According to r2SCAN, harmonic, at constant volume, Au1 Cd1 Ge8 O42 Si3 Tb11 (P-3m1, no. 164) (element: Ge) has a harmonic heat capacity CV at 298 K (r2SCAN) of 1208 J/(mol K).